ZrRh2Cu (P4/mmm) by r²SCAN => lowest ω_opt(Γ) (< 0 if imaginary) 140.5 cm^-1
NaUO3 (sodium uranate(V)) (Pnma), 300 K by r2SCAN+U => phonon frequency below which 50% of the heat is carried 60 cm^-1, phonon frequency below which 90% of the heat is carried 265 cm^-1
OsSi2 (osmium disilicide) (C2/m) by r2SCAN + SOC (remark: The undoped crystal's own electrons and holes change the coefficient by 10 μV/K or more up to 10²⁰ per cm³ at 300 K, up to 10²⁰ at 600 K and up to 10²¹ at 900 K, and the second set's often at heavier doping and lower temperature too. Those values hang on the overlap, and on giving electrons and holes the same relaxation time. HSE06 gives these bands a gap of 0.24 eV) => intrinsic conductivity per unit relaxation time (σ/τ) along the best-conducting principal axis at T = 300 K 31 ×10¹⁸ per Ω m s, intrinsic conductivity per unit relaxation time (σ/τ) along the best-conducting principal axis at T = 600 K 42 ×10¹⁸ per Ω m s, intrinsic conductivity per unit relaxation time (σ/τ) along the best-conducting principal axis at T = 900 K 55 ×10¹⁸ per Ω m s, undoped electrical conductivity normalised by relaxation time τ (second principal axis, 300 K) 12 ×10¹⁸ per Ω m s, undoped electrical conductivity normalised by relaxation time τ (second principal axis, 600 K) 17 ×10¹⁸ per Ω m s, undoped electrical conductivity normalised by relaxation time τ (second principal axis, 900 K) 23 ×10¹⁸ per Ω m s
Co2AlO4 (Imma) by r2SCAN+U shifted to the HSE06 gap => n_a(589 nm) 2.19, refractive index n_b at 589 nm 2.22, n (E ∥ c, λ = 589 nm) 2.20
Ti2RhIr (P4/mmm) by r²SCAN (remark: metallic, and in good metals electrons carry most of the heat) => Pugh's ratio B/G 3.04, longitudinal acoustic velocity 5.44 km s⁻¹, shear wave velocity 2.60 km s⁻¹, average sound velocity 2.93 km s⁻¹, T_D 355 K, minimum lattice thermal conductivity κ_min 0.98 W/(m K)
Zn3BeS4 (R3m), electrons by HSE06 + SOC => maximum power factor per unit relaxation time (PF/τ) at 300 K 7.4 ×10¹⁰ W/(m K² s), maximum power factor per unit relaxation time (PF/τ) at 600 K 24 ×10¹⁰ W/(m K² s)
Sr3Ga3Ge2SbO14 (P321) by r²SCAN (remark: signs depend on the cell's orientation) => linear electrooptic coefficient r11 (ionic term) 0.47 pm/V, linear electrooptic coefficient r41 (ionic term) 0.42 pm/V
Pd6AgZn5 (Immm) by r²SCAN => Fermi-level density of states 0.21 per eV per atom
Ga5AlAs4Sb2 (P3m1), biaxial ε_∥ = -1.2%, (0001) plane by r²SCAN => E(ε) − E(0) 3.591 meV atom⁻¹, average of the two in-plane principal stresses (tension taken as positive) -1.920 GPa
MoGeSi (P-62m) by PBEsol+DMFT => largest local d moment surviving at long times in the paramagnet 0.169 Bohr magnetons, largest instantaneous d-electron local moment 1.743 Bohr magnetons, quasiparticle mass renormalisation 1.098
C38H22Br2N2O6Zn (P-1) by r2SCAN+rVV10 shifted to the HSE06 gap => long-wavelength limit of the optical refractive index n_∞ 1.95, ε_∞ 3.79, optical constant n at 589 nm 2.23, long-wavelength birefringence 0.447, double refraction for 589 nm light 1.006, photon energy at which the direct absorption coefficient reaches 1 μm⁻¹ 2.27 eV
In2Se3 (indium sesquiselenide) (Imm2) by r2SCAN+rVV10 => C11 69.0 GPa, C12 8.1 GPa, C13 20.5 GPa, C22 54.9 GPa, C23 22.9 GPa, C33 36.8 GPa